## In2Na2AsP (P-1)
DFT-r2SCAN results
unit cell volume: 312.6 Å³
number of atoms in the cell: 12

## Rb4SnS4 (P-43m)
DFT-PBE results
unit cell volume: 318.0 Å³
number of atoms in the cell: 9

## Ag2LiRb3Sb2 (Pm)
DFT-HSE06 results
unit cell volume: 286.5 Å³
number of atoms in the cell: 8

## C15 Pt2La (Fd-3m)
PET-OMAD-S (machine-learned potential) results
unit cell volume (24 atoms): 470.4 Å³

## Ti6NiAg3Al2 (I4mm)
DFT-PBEsol results
unit cell volume (24 atoms): 373.5 Å³
volume per atom: 15.56 Å³

## AgK5P2 (P63/mmc)
DFT-r2SCAN results
unit cell volume (16 atoms): 523.4 Å³

## LaY3In4As8O32 (I-42m)
B3LYP results
unit cell volume: 1270 Å³
number of formula units Z: 2

## Ti2CCl2 (R-3m)
r²SCAN+rVV10 results
unit cell volume (hexagonal axes): 231.8 Å³
number of formula units Z: 3

## Pt2Si (I4/mmm)
DFT-r2SCAN results
unit cell volume: 92.65 Å³
number of atoms in the cell: 6

## Ag5ICl8 (I-4m2)
r²SCAN+rVV10 results
unit cell volume: 714.6 Å³
number of atoms in the cell: 28
volume per atom: 25.52 Å³

## Ag3Cd2BiO6 (C2/m)
DFT-PBEsol results
unit cell volume (24 atoms): 372.8 Å³
volume per atom: 15.53 Å³

## TlV2P4O14 (P-1)
r²SCAN+U results
unit cell volume: 265.2 Å³
number of formula units Z: 1
volume per atom: 12.63 Å³

## Cr6Sr4TeO16 (C2)
PBE+U results
unit cell volume (Z = 2): 953.1 Å³

## AlCl3 (C2/m)
vdW-DF-cx results
unit cell volume: 358.7 Å³
number of formula units Z: 4

## ordered HgTe0.25Se0.75 (Pm)
rVV10 results
unit cell volume (8 atoms): 242.2 Å³

## AlLa2B10 (I-4m2)
DFT-r2SCAN results
unit cell volume (Z = 6): 914.2 Å³